compound  space group  method  result
TaNbGaB  Cm, No. 8  PET-OMat-S (machine-learned potential)  cell volume 245.1 Å³; number of atoms in the cell 16; volume per atom 15.32 Å³
TlBPAs  R3m  PET-OMAD-S (machine-learned potential)  cell volume V (hexagonal axes) 236.7 Å³; number of formula units Z 3
BaMg<sub>2</sub>F<sub>6</sub>  Fd-3m, No. 227  r²SCAN  conventional cell volume 992.2 Å³; number of atoms in the cell 72
Ga<sub>3</sub>PO<sub>7</sub>  R3m, No. 160  SevenNet-0 (machine-learned potential)  volume of the conventional unit cell (hexagonal axes) 379.1 Å³; number of formula units Z 3; volume per atom 11.49 Å³
YInBr<sub>6</sub>  C2, No. 5  MACE-MPA-0+D3(BJ) (machine-learned potential)  cell volume V (Z = 2) 520.9 Å³
Mg2TeSe  Pmc21  GGA-PBEsol  cell volume V 236.6 Å³; number of formula units Z 2
Rb2NiTeO6  P-3m1  r²SCAN+U  cell volume V 164.9 Å³; number of formula units Z 1
XeC<sub>2</sub>O<sub>4</sub>F<sub>2</sub>  C2/m, No. 12  r²SCAN+D3(BJ)  unit cell volume (18 atoms) 291.4 Å³